Simulation summary

Calculations on Co diffusing interstitially in 4H-SiC (space group No. 186) (1+ charge state, unpaired electrons: 2) with r²SCAN yield a barrier to migration along the (0 0 1) plane of 1.98 eV and an upper bound on the 3D migration barrier of 2.52 eV.

With r²SCAN+U+rVV10, we obtain for Rb$_{2}$AgMoBr$_{6}$ (space group No. 166) a Rb 4p PDOS per atom integrated over occupied states of 6.0, a centroid of the occupied Rb 4p PDOS (E$_{VBM}$ = 0) of -10.02 eV, an Ag 4d PDOS per atom integrated over occupied states of 9.9, a centroid of the occupied Ag 4d PDOS (E$_{VBM}$ = 0) of -2.27 eV, a Mo 4d PDOS per atom integrated over occupied states of 4.6 and a centroid of the occupied Mo 4d PDOS (E$_{VBM}$ = 0) of -2.72 eV.

Calculations on Co3OF5 (space group P21) with r²SCAN+U shifted to the HSE06 gap yield a theoretical absorption onset relative to the band gap of 0.01 eV, a direct absorption onset at α = 10 μm⁻¹ of 3.03 eV, a 589 nm absorption coefficient due to k-conserving transitions of 0.00 per μm and a photovoltaic efficiency limit of a 0.5 μm film from direct optical transitions of 7.7 %.

Calculations on Ti$_{3}$Fe$_{2}$ (space group No. 123) with r²SCAN yield a small-sphere absorption in water over the 400–700 nm range of 7.7 μm²/μm³ and a small-sphere absorption in water over the 700–1350 nm range of 3.6 μm²/μm³.

With r²SCAN, we obtain for SrAuGa$_{3}$ (space group No. 63) a ⟨V$_{Bader}$⟩(Sr) of 19.0 Å3, a ⟨V$_{Bader}$⟩(Au) of 27.8 Å3 and a ⟨V$_{Bader}$⟩(Ga) of 19.5 Å3.

With r²SCAN+rVV10 shifted to the HSE06 gap, we obtain for InSbTe$_{3}$ (space group No. 160) a theoretical absorption onset relative to the band gap of 0.69 eV, a direct absorption onset at α = 10 μm⁻¹ of 1.30 eV, a 589 nm absorption coefficient due to k-conserving transitions of 59 per μm and a photovoltaic efficiency limit of a 0.5 μm film from direct optical transitions of 3.3 %.

With r²SCAN+rVV10, we obtain for Sr2SnC3 (space group Pbam) (remark: the magnetic order is undecided) a magnetization M of 0.03 Bohr magnetons per atom.

With r²SCAN+rVV10, we obtain for Sr3Al2As4 (space group C2/c) a K/μ of 1.67, a longitudinal wave velocity of 4.65 km/s, a shear sound velocity of 2.68 km/s, a Debye-averaged speed of sound of 2.98 km/s, a θ$_{D}$ of 297 K and a κ$_{min}$ of 0.62 W/mK.

Calculations on Ca$_{5}$MgSe$_{6}$ (space group No. 12) (T/K = 600) with r²SCAN+rVV10 yield a κ$_{L}$ along a of 3.3 W/mK, a lattice thermal conductivity along the b axis of 3.2 W/mK and a c-axis lattice thermal conductivity of 3.2 W/mK.

With r²SCAN+rVV10 shifted to the HSE06 gap, we obtain for CaCeAc2P4 (space group P2/m) a long-wavelength index of refraction of 3.93, an electronic dielectric constant of 15.4, a 589 nm refractive index of 3.00, a zero-frequency electronic birefringence Δn(0) of 0.206, a birefringence (λ = 589 nm) of 0.294 and a direct absorption onset at α = 1 μm⁻¹ of 0.50 eV.

With r²SCAN, we obtain for BaLa2NbN4 (space group Cmcm) a barium electric field gradient (V$_{zz}$) of 10.8 ×10²¹ V/m², a Ba-site field-gradient asymmetry parameter of 0.82, an abs(C$_{Q}$) for Ba of 61.8 MHz, a maximum barium nuclear quadrupole resonance (NQR) frequency of 34.2 MHz, a lanthanum electric field gradient (V$_{zz}$) of 2.37 ×10²¹ V/m² and a La-site field-gradient asymmetry parameter of 0.91.

Calculations on Be$_{3}$AlCrVO$_{8}$ (space group No. 11) with r²SCAN+U yield a volume of 8.4 Å^3/atom.

With r²SCAN, we obtain for Lu2Pt2Ga (space group C2/m) a volume of 19.7 Å^3/atom.

Calculations on ordered MgS$_{0.25}$Se$_{0.75}$ (space group No. 25) with GLLB-SC yield an electron effective mass of 0.26 m0.

With r²SCAN+rVV10, we obtain for ZnZrTe (space group No. 129) a magnetization M of 0.13 Bohr magnetons per atom.

Calculations on CuAu-ordered CuAlSe2 (space group P-4m2) with r²SCAN+rVV10 yield a bulk modulus B of 31 GPa. As measured, CuAlSe2 (chalcopyrite, I-42d) has a bulk modulus of 84 GPa.

Calculations on CaPtAl (space group No. 62) with r²SCAN yield a ħω_p (intraband, unscreened) of 4.18 eV, a minimum Drude plasma frequency over polarization directions of 3.01 eV, a LSPR quality factor −ε′/ε″ (λ = 633 nm) of 0.50, a solar absorptance at zero transmittance of 38 %, a T$_{vis}$ of a 10 nm film of 35 % and an average interband contribution to Im(ε) in the 800–2500 nm range of 36.

With r²SCAN+rVV10, we obtain for C$_{5}$H$_{13}$N$_{3}$O$_{3}$ (space group No. 2) a N 2p PDOS per atom integrated over occupied states of 3.3 and a centroid of the occupied N 2p PDOS (E$_{VBM}$ = 0) of -5.76 eV.

With r²SCAN, we obtain for Hf$_{2}$CSi (space group No. 194) (remark: without LO-TO splitting) a top zone-centre optical mode of 579 cm^-1.

With GGA-PBEsol, we obtain for In$_{2}$Al$_{3}$As$_{3}$Sb$_{2}$ (space group No. 44) a direction-averaged hole mass m$_{h}$ (harmonic mean) of 0.101 m0, a Voigt–Reuss–Hill shear modulus of 28.91 GPa, a Hill-averaged Young's modulus of 74.33 GPa, a ν (Hill average) of 0.285 and an estimated Vickers hardness (empirical correlation) of 4.366 GPa.

With r²SCAN, we obtain for Pt$_{2}$GaSb (space group No. 187) a D(E$_{F}$) of 0.36 per eV per atom.

With r²SCAN+rVV10, we obtain for Rb$_{2}$Na$_{2}$ThS$_{4}$ (space group No. 12) an energy above hull (E$_{hull}$) of 59 meV/atom, a cohesion energy of 4.18 eV per atom, a crystal density of 3.82 g/cc and a formation energy with SOC of -1.672 eV per atom.

With r²SCAN with HSE06's shift, we obtain for amorphous Ge$_{20}$As$_{28}$Te$_{24}$Se$_{28}$ (remark: a learned potential made the glass) a n (λ = 1550 nm) of 3.452.

With r²SCAN, we obtain for Ca$_{2}$(PO$_{4}$)Cl (space group No. 57) (T/K = 300) an ω at 50% κ$_{ph}$ accumulation of 81 cm^-1 and an ω at 90% κ$_{ph}$ accumulation of 222 cm^-1.

With r²SCAN, we obtain for the (001) surface of Lu4Mn4B13C3 (space group Pm) a specific surface energy of 2.55 J/m2.

With SevenNet-0 (machine-learned potential), we obtain for Nb$_{3}$CN$_{2}$ (space group No. 46) a bulk modulus B of 246 GPa.

With r²SCAN+D3(BJ), we obtain for PbSiC (space group Imm2) an average DOS within approximately ±0.2 eV of the Fermi level of 0.307 states/eV per atom.

Calculations on Ca5YTe6 (space group C2/m) with r²SCAN+rVV10 (remark: metallic, and in good metals electrons carry most of the heat) yield a K/μ of 1.56, a longitudinal wave velocity of 4.25 km/s, a shear sound velocity of 2.50 km/s, a Debye-averaged speed of sound of 2.77 km/s, a θ$_{D}$ of 262 K and a κ$_{min}$ of 0.52 W/mK.

With r²SCAN, we obtain for Mn$_{4}$SiAsP$_{2}$ (space group No. 25) a formation enthalpy of -0.43 eV per atom.

With HSE, we obtain for a F atom occupying a N lattice site next to a Sc atom occupying a Ga lattice site in wurtzite GaN (space group No. 186) a pairing energy for (F$_{\mathrm{N}}$-Sc$_{\mathrm{Ga}}$) (q = +2) from F$_{\mathrm{N}}$ (q = +2) + Sc$_{\mathrm{Ga}}$ (q = 0) (energy released on pairing) of 0.32 eV and a pairing energy for (F$_{\mathrm{N}}$-Sc$_{\mathrm{Ga}}$) (q = 0) from F$_{\mathrm{N}}$ (q = 0) + Sc$_{\mathrm{Ga}}$ (q = 0) (energy released on pairing) of 0.53 eV.

Calculations on Cs2UTeI5 (space group I4mm) with r²SCAN+U yield a hole effective mass m$_{h}$* in the (001) plane of 2.3 m0 and a hole effective mass along c of 1.0 m0.

With HSE, we obtain for Ba$_{2}$CrAmO$_{6}$ (space group No. 225) a theoretical minimum direct band gap of 2.37 eV.